compound; symmetry; method; area-weighted surface energy of the Wulff shape (MLIP-relaxed slabs, no DFT relaxation) [J m-2]; Wulff area fraction of the main facet family from slabs relaxed with a machine-learning potential but not with DFT [%]; flatness of the equilibrium crystal shape from slabs relaxed with a machine-learning potential rather than DFT; equilibrium crystal shape (ECS) elongation from MLFF-relaxed slabs without DFT relaxation; equilibrium morphology sphericity (slabs optimised by ML potential, not by DFT)
BiCuSe; Pnma; a learned potential, on slabs that it relaxed and DFT didn't; 0.48; 15; 1.106; 1.07; 0.97